DFT results

Task: estimate the r2SCAN result for orthorhombic Zr4RhSi (zirconium rhodium silicide) (Cmmm).
Answer: formation energy -0.7 eV/atom